Within GGA-PBEsol, NaI (Fm-3m) is found to have a unit cell volume (8 atoms) of 261.8 Å³.
Within r2SCANh, Cu2SiTe3 (Cc) is found to have a unit cell volume (Z = 4) of 622.6 Å³ and a volume per atom of 25.94 Å³.
AlAsO4 (Cmmm) was studied in HSEsol, where its unit cell volume equals 104.8 Å³, its number of formula units Z equals 2 and its volume per atom equals 8.730 Å³.
GaAl3PBi3 (Cm) was studied in DFT-LDA, where its unit cell volume equals 451.9 Å³ and its number of atoms in the cell equals 16.
Within MACE-MPA-0+D3(BJ) (machine-learned potential), ordered W0.75Mo0.25Te2 (Pmm2) is found to have a unit cell volume of 296.5 Å³ and a number of atoms in the cell of 12.
TaZrC2 (P-4m2) was studied in PET-OMAD-S (machine-learned potential), where its unit cell volume (4 atoms) equals 59.42 Å³.
hexagonal close-packed Rb was studied in PET-OMat-S (machine-learned potential), where its unit cell volume (2 atoms) equals 182.4 Å³.
orthorhombic PtSi (Pnma) was studied in PET-OMat-S (machine-learned potential), where its unit cell volume (8 atoms) equals 122.5 Å³ and its volume per atom equals 15.31 Å³.
Ti8N5 (C2/m) was studied in r²SCAN, where its unit cell volume (Z = 2) equals 301.1 Å³.
Within r²SCAN, Hf2GaRbO6 (P4/mmm) is found to have a unit cell volume of 144.1 Å³ and a number of atoms in the cell of 10.
Al2Ga2InP3Sb2 (C2) was studied in GGA-PBEsol, where its unit cell volume equals 978.5 Å³, its number of atoms in the cell equals 40 and its volume per atom equals 24.46 Å³.
NaMo3Te3 (P63/m) was studied in r2SCAN+rVV10, where its unit cell volume equals 340.9 Å³ and its number of formula units Z equals 2.
Within HSE, olivine NiLiPO4 is found to have a unit cell volume of 275.5 Å³, a number of formula units Z of 4 and a volume per atom of 9.840 Å³.
Within vdW-DF-cx, Bi2O2Se (I4/mmm) is found to have a unit cell volume of 189.9 Å³ and a number of atoms in the cell of 10.
Within GGA-PBE, Sc3YAlN5 (R3m) is found to have a unit cell volume (hexagonal axes) of 345.6 Å³, a number of atoms in the cell of 30 and a volume per atom of 11.52 Å³.
Cs2PbSe3 (C2/m) was studied in DFT-LDA, where its unit cell volume equals 902.1 Å³, its number of formula units Z equals 4 and its volume per atom equals 37.59 Å³.
FeMo3Ta4 (Pmmm) was studied in r²SCAN, where its unit cell volume equals 129.0 Å³, its number of atoms in the cell equals 8 and its volume per atom equals 16.12 Å³.
Within r²SCAN, Co3TaSc2 (P4/mmm) is found to have a unit cell volume (6 atoms) of 91.26 Å³ and a volume per atom of 15.21 Å³.
TaNb7N8 (P-6m2) was studied in HSE, where its unit cell volume equals 167.3 Å³ and its number of atoms in the cell equals 16.
Within GGA-PBEsol, ZrIn6 (Fm-3m) is found to have a unit cell volume of 689.2 Å³ and a number of formula units Z of 4.
Within r²SCAN, Ti4NiCu3 (Pmm2) is found to have a unit cell volume of 111.6 Å³ and a number of atoms in the cell of 8.
Within r²SCAN, AlGaCu (P4mm) is found to have a unit cell volume of 45.72 Å³ and a number of atoms in the cell of 3.
IrCr2BiO8 (Cmmm) was studied in GGA-PBEsol, where its unit cell volume equals 262.0 Å³ and its number of formula units Z equals 2.
HgB4O7 (Pmn21) was studied in HSE, where its unit cell volume (24 atoms) equals 197.0 Å³.
BaAgSO (Pmmm) was studied in HSE, where its unit cell volume equals 88.36 Å³ and its number of formula units Z equals 1.
MnCrHf2 (Fm-3m) was studied in r²SCAN, where its unit cell volume (16 atoms) equals 267.0 Å³.
AlIn2TeSe2 (Cm) was studied in rev-vdW-DF2, where its unit cell volume equals 726.2 Å³ and its number of formula units Z equals 4.
NaBF4 (Pmn2_1) was studied in r²SCAN, where its unit cell volume equals 141.8 Å³ and its number of formula units Z equals 2.
Within r²SCAN, ScCu5O4 (Pc) is found to have a unit cell volume (80 atoms) of 916.0 Å³.
ZrHg3Se2Br6 (P2_1/c) was studied in GGA-PBEsol, where its unit cell volume (24 atoms) equals 713.8 Å³ and its volume per atom equals 29.74 Å³.
Within DFT-LDA, Ag2CoNb4 (Cmmm) is found to have a unit cell volume (14 atoms) of 222.6 Å³.
MoHfGe (Pnma) was studied in r²SCAN, where its unit cell volume equals 204.5 Å³, its number of formula units Z equals 4 and its volume per atom equals 17.04 Å³.